Simulation summary

We ran r2SCAN meta-GGA on Zr5HfP6 in C2/m and found that its Vzz at the Hf nucleus is 0.40 ×10²¹ V/m², its Hf quadrupolar asymmetry parameter ηQ is 0.42, its size of the Hf NMR quadrupolar coupling CQ is 32.6 MHz and its highest Hf NQR frequency is 6.86 MHz.
When Rh2Cr2N in R-3m is calculated with r²SCAN+SOC, the orbital contribution to the Rh magnetic moment with spins oriented along the a axis is 0.012 Bohr magnetons.
When Ta4Cu2O11 in C2/c is calculated with r2SCAN meta-GGA, the max. polar LO freq. is 896 cm-1.
We ran r²SCAN with HSE06 band edges on B_Sn in half-Heusler SnAuSc (in the growth limit that most favours this defect) and found that its formation energy (EF = Eg/2) is 3.41 eV.